r²SCAN run on Ba4InSn3 [Pmm2] finished: E_form = -0.79 eV/atom
GGA-PBEsol run on CsCuSe [Cmcm] finished: cell volume per atom = 35.3 Å^3/atom
r²SCAN run on Ca2 Pd1 Pt1 [Fm-3m, no. 225] finished: E_form = -0.82 eV/atom
PET-MAD-S 1.6 (machine-learned potential) run on Ag3 F1 O4 S1 [P-43m, no. 215] finished: frequency of the lowest Γ-point optical mode (negative values denote imaginary frequencies) = 27.46 cm-1
r²SCAN run on As1 Cs1 O4 Tl2 [Imm2, no. 44] finished: mean Bader basin volume V_Bader of Cs = 35.0 Å^3, mean Bader basin volume V_Bader of Tl = 30.7 Å^3, mean Bader basin volume V_Bader of As = 8.2 Å^3, mean Bader basin volume V_Bader of O = 16.9 Å^3
HSE run on C1 Sc2 [P-3m1, no. 164], -1% equibiaxial strain in (0001) finished: calculated band gap E_g = 0.00 eV
r²SCAN+rVV10 with HSE06 band edges run on BaMg2Bi2 [P-3m1], Mg on Ba's site, in the growth that favours it most finished: defect formation energy at mid-gap = 0.49 eV
r²SCAN with HSE06 band edges run on CdZnTe2(110) with a TiAl overlayer (remark: this method failed a lab check: a barrier's change between two contacts on one III–V crystal; this method failed a lab check: a barrier's change between two nitrides or other such compounds on Si or Ge) finished: electron injection barrier = 0.45 eV, hole injection barrier = 1.02 eV
r²SCAN+rVV10 run on Fr2 Mn1 Po2 [Ibam, no. 72] finished: separation of the two highest valence bands in the VBM spin channel = 0.05 eV
r²SCAN+rVV10 run on C12H12N2O2S2 [P21/c] finished: electron DOS effective mass = 8.7 m_e, effective density of states for electrons at room temperature = 6.5e+20 cm^-3, energy separation between the two lowest conduction bands = 0.00 eV, effective mass of a hole (m*_h) = 4.6 m_e, hole DOS effective mass = 6.0 m_e, valence band effective density of states N_v at room temperature = 3.7e+20 cm^-3
r²SCAN run on O6 Pd1 Sr4 [R-3c, no. 167], T = 300 K finished: κ_L = 3.8 W/m-K, lattice thermal conductivity without isotope scattering = 3.8 W/m-K, polycrystalline lattice thermal conductivity (100 nm grain size) = 2.9 W/m-K, phonon thermal diffusivity = 1.6 mm²/s, ρc_v = 2.36 MJ/(m³ K), anharmonic linewidth/frequency (heat-capacity-weighted, %) = 1.9
r²SCAN run on In4 Mg2 Sc1 [Cmmm, no. 65] finished: interband ε_2 at 0.5 eV = 72, interband ε_2 at 0.75 eV = 54, interband ε_2 at 1 eV = 48, interband ε_2 at 1.25 eV = 43, interband ε_2 at 1.5 eV = 34, interband ε_2 at 2 eV = 21